DFT results

According to r²SCAN+rVV10, orthorhombic ammoniated mercury [No. 51] (at 300 K) has a frequency below which heat is carried in 100 nm grains (90%) of 135 cm-1.
At the r²SCAN+U level, orthorhombic VMnO4 [No. 74] (at 300 K) shows a frequency below which heat is carried in 100 nm grains (50%) of 135 cm-1 and a frequency below which heat is carried in 100 nm grains (90%) of 372 cm-1.
According to DFT (r2SCAN), orthorhombic SnGeO4 [No. 65] (at 300 K) has a frequency below which heat is carried in 100 nm grains (50%) of 147 cm-1 and a frequency below which heat is carried in 100 nm grains (90%) of 306 cm-1.
At the r²SCAN+rVV10 level, monoclinic LaKGeS4 [No. 4] (at 300 K) shows a frequency below which heat is carried in 100 nm grains (50%) of 36 cm-1 and a frequency below which heat is carried in 100 nm grains (90%) of 173 cm-1.
According to DFT (r2SCAN), tetragonal garnet calcium metagermanate (at 600 K) has a frequency below which heat is carried in 100 nm grains (50%) of 69 cm-1 and a frequency below which heat is carried in 100 nm grains (90%) of 182 cm-1.
According to r²SCAN+rVV10, orthorhombic iron(II) sulfide [No. 67] (at 600 K) has a frequency below which heat is carried in 100 nm grains (50%) of 68 cm-1 and a frequency below which heat is carried in 100 nm grains (90%) of 152 cm-1.
At the DFT (r2SCAN) level, tetragonal PtFeHf2Sb2 [No. 122] (at 600 K) shows a frequency below which heat is carried in 100 nm grains (50%) of 64 cm-1 and a frequency below which heat is carried in 100 nm grains (90%) of 137 cm-1.
According to DFT (r2SCAN), Mg2Si2AsP3 [C2] (at 300 K) has a frequency below which heat is carried in 100 nm grains (50%) of 89 cm-1 and a frequency below which heat is carried in 100 nm grains (90%) of 213 cm-1.
According to r²SCAN+rVV10, rock-salt strontium polonide (at 600 K) has a frequency below which heat is carried in 100 nm grains (50%) of 47 cm-1 and a frequency below which heat is carried in 100 nm grains (90%) of 68 cm-1.
According to r²SCAN+rVV10, tetragonal MgCu2SiTe4 [No. 121] (at 600 K) has a frequency below which heat is carried in 100 nm grains (50%) of 39 cm-1 and a frequency below which heat is carried in 100 nm grains (90%) of 91 cm-1.
At the r²SCAN+rVV10 level, monoclinic niobium tetrachloride [No. 12] (at 600 K) shows a frequency below which heat is carried in 100 nm grains (50%) of 56 cm-1 and a frequency below which heat is carried in 100 nm grains (90%) of 189 cm-1.
At the r²SCAN+U+rVV10 level, rhombohedral iron(III) bromide [No. 148] (at 600 K) shows a frequency below which heat is carried in 100 nm grains (50%) of 40 cm-1 and a frequency below which heat is carried in 100 nm grains (90%) of 92 cm-1.
According to r²SCAN+U, monoclinic CoZnSi2O6 [No. 15] (at 600 K) has a frequency below which heat is carried in 100 nm grains (50%) of 87 cm-1 and a frequency below which heat is carried in 100 nm grains (90%) of 665 cm-1.
At the DFT (r2SCAN) level, rhombohedral RhInSr3O6 [No. 167] (at 600 K) shows a frequency below which heat is carried in 100 nm grains (50%) of 80 cm-1 and a frequency below which heat is carried in 100 nm grains (90%) of 244 cm-1.
At the r²SCAN+U level, monoclinic chromium niobate [No. 12] (at 600 K) shows a frequency below which heat is carried in 100 nm grains (50%) of 112 cm-1 and a frequency below which heat is carried in 100 nm grains (90%) of 357 cm-1.
At the DFT (r2SCAN) level, orthorhombic Er2SiO4Se [No. 57] (at 600 K) shows a frequency below which heat is carried in 100 nm grains (50%) of 68 cm-1 and a frequency below which heat is carried in 100 nm grains (90%) of 384 cm-1.